Q: What does r2SCAN+U+rVV10 give for Ti3SIBr6 (space group P3m1)?
A: The exfoliation energy is 12.7 meV/Å^2, the E_exfoliation is 57 meV per atom, the exfoliation energy E_exf referenced to a more stable stacking sequence is 13.2 meV/Å^2 and the vacuum level difference between the two sides of the monolayer is 0.32 eV.

Q: What does r2SCAN+rVV10 give for Cu3ZnTi24Se48Br (space group Pm)?
A: The exfoliation energy is 6.6 meV/Å^2.

Q: What does r2SCAN+rVV10 give for Nb3Te2 (space group I4/mmm)?
A: The exfoliation energy is 29.2 meV/Å^2 and the exfoliation energy E_exf (dispersion term omitted) is 7.39 meV/Å^2.

Task: estimate the r2SCAN+rVV10 result for CmI3 (space group R-3).
Answer: exfoliation energy 11.1 meV/Å^2, E_exfoliation 70 meV per atom and single-layer ionization energy (IE) 6.86 eV

Q: What does r2SCAN+rVV10 give for LiVP2Se6 (space group C2)?
A: The exfoliation energy is 16.9 meV/Å^2, the E_exfoliation is 58 meV per atom, the single-layer ionization energy (IE) is 5.70 eV, the 1L electron affinity is 5.25 eV and the net moment μ_net of the free-standing layer is 2 μB per formula unit.

Task: estimate the r2SCAN+rVV10 result for Si4B2O11 (space group P-1).
Answer: exfoliation energy 9.3 meV/Å^2

Task: estimate the r2SCAN+D4 result for PrIrI (space group P-3m1).
Answer: exfoliation energy 10.5 meV/Å^2 and exfoliation energy E_exf (dispersion term omitted) 2.4 meV/Å^2

Task: estimate the r2SCAN+rVV10 result for Ta2IrS6 (space group C2/m).
Answer: exfoliation energy 20.9 meV/Å^2, E_exfoliation 68 meV per atom, Fermi-level DOS of the isolated layer 0.14 per eV per atom, work function W of the 2D sheet 4.83 eV and vertical distance between the top and bottom atoms of a layer 3.16 Å

Q: What does r2SCAN+rVV10 give for AgScI4 (space group P2/m)?
A: The exfoliation energy is 13.3 meV/Å^2, the E_exfoliation is 68 meV per atom and the single-layer ionization energy (IE) is 5.63 eV.

Task: estimate the r2SCAN+rVV10 result for VSeS (space group R-3m).
Answer: exfoliation energy 22.6 meV/Å^2, E_exfoliation 72 meV per atom, exfoliation energy E_exf referenced to a more stable stacking sequence 22.9 meV/Å^2, Fermi-level DOS of the isolated layer 0.24 per eV per atom and single-layer band overlap 0.33 eV

Q: What does r2SCAN+rVV10 give for Cd2Br3F (space group C2/m)?
A: The exfoliation energy is 8.6 meV/Å^2, the E_exfoliation is 35 meV per atom, the exfoliation energy E_exf referenced to a more stable stacking sequence is 10.4 meV/Å^2 and the single-layer ionization energy (IE) is 7.48 eV.

Task: estimate the r2SCAN+rVV10 result for smirnite (Bi2O2(TeO3)) (orbitals: Bi O Te).
Answer: exfoliation energy 39.2 meV/Å^2, Bi s-orbital character of the VBM in the freestanding monolayer 17 %, proportion of bismuth p states at the top of the valence band of a free-standing single layer 5 %, O s-orbital character of the VBM in the freestanding monolayer 1 %, proportion of oxygen p states at the top of the valence band of a free-standing single layer 70 % and Te s-orbital character of the VBM in the freestanding monolayer 2 %

Task: estimate the r2SCAN+U+rVV10 result for MgNi3F8 (space group R-3m).
Answer: exfoliation energy 18.9 meV/Å^2, E_exfoliation 52 meV per atom, single-layer ionization energy (IE) 9.02 eV and 1L electron affinity 3.85 eV

Task: estimate the r2SCAN+rVV10 result for C2H8NNaO6P2 (space group P-1).
Answer: exfoliation energy 33.8 meV/Å^2, E_exfoliation 36 meV per atom, exfoliation energy E_exf with the layer frozen at its bulk geometry 41.5 meV/Å^2, single-layer ionization energy (IE) 6.16 eV and 1L electron affinity 0.53 eV

Q: What does r2SCAN+rVV10 give for BaCaRhGa (space group R3m)?
A: The exfoliation energy is 40.2 meV/Å^2, the E_exfoliation is 160 meV per atom, the exfoliation energy E_exf referenced to a more stable stacking sequence is 40.7 meV/Å^2, the Fermi-level DOS of the isolated layer is 0.81 per eV per atom and the vacuum level difference between the two sides of the monolayer is 0.20 eV.

Task: estimate the r2SCAN+rVV10 result for C32H20Co2N2O8 (space group C2/m).
Answer: exfoliation energy 12.9 meV/Å^2, E_exfoliation 13 meV per atom, single-layer ionization energy (IE) 4.32 eV and 1L electron affinity 2.73 eV

Q: What does r2SCAN+rVV10 give for Cr3TiTe8 (space group R-3m)?
A: The exfoliation energy is 20.5 meV/Å^2, the E_exfoliation is 83 meV per atom, the exfoliation energy E_exf referenced to a more stable stacking sequence is 22.9 meV/Å^2, the Fermi-level DOS of the isolated layer is 0.31 per eV per atom and the work function W of the 2D sheet is 5.39 eV.

Task: estimate the r2SCAN+rVV10 result for Y4CO (space group P2/m).
Answer: exfoliation energy 138.3 meV/Å^2, E_exfoliation 501 meV per atom, Fermi-level DOS of the isolated layer 0.38 per eV per atom, work function W of the 2D sheet 3.73 eV and vertical distance between the top and bottom atoms of a layer 2.77 Å

Task: estimate the r2SCAN+rVV10 result for Ta4Pd3S16 (space group C2/m).
Answer: exfoliation energy 21.0 meV/Å^2, E_exfoliation 69 meV per atom, work function W of the 2D sheet 5.65 eV, vertical distance between the top and bottom atoms of a layer 3.55 Å and interlayer spacing in the crystal 5.92 Å

Q: What does r2SCAN+rVV10 give for rhombohedral molybdenum(IV) sulfide?
A: The exfoliation energy is 23.1 meV/Å^2 and the exfoliation energy E_exf (dispersion term omitted) is 3.32 meV/Å^2.

Q: What does r2SCAN+rVV10 give for NaZn2(SO3)2(OH)·H2O (space group P-1)?
A: The exfoliation energy is 34.3 meV/Å^2, the E_exfoliation is 56 meV per atom, the exfoliation energy E_exf with the layer frozen at its bulk geometry is 43.2 meV/Å^2 and the single-layer ionization energy (IE) is 5.74 eV.

Q: What does r2SCAN+rVV10 give for 2H-gadolinium(II) iodide?
A: The exfoliation energy is 14.3 meV/Å^2.

Q: What does r2SCAN+rVV10 give for Ni5GeSe2 (space group I4/mmm)?
A: The exfoliation energy is 30.0 meV/Å^2, the E_exfoliation is 48 meV per atom, the Fermi-level DOS of the isolated layer is 0.44 per eV per atom, the work function W of the 2D sheet is 4.76 eV and the vertical distance between the top and bottom atoms of a layer is 6.39 Å.

Q: What does r2SCAN+rVV10 give for Ba2MgAu (space group R3m)?
A: The exfoliation energy is 32.7 meV/Å^2, the E_exfoliation is 160 meV per atom, the Fermi-level DOS of the isolated layer is 0.94 per eV per atom, the work function W of the 2D sheet is 2.48 eV and the vertical distance between the top and bottom atoms of a layer is 4.35 Å.